Calculated properties

When monoclinic HgIn2Te3I2 (C2) (light: sun, lifetime: 1, gap: HSE06, bands: semilocal) is calculated with AMSET (on r2SCAN's bands), the electron drift mobility in the PV cell is 93.8 cm² V⁻¹ s⁻¹ and the μh in the photovoltaic cell is 17.2 cm² V⁻¹ s⁻¹.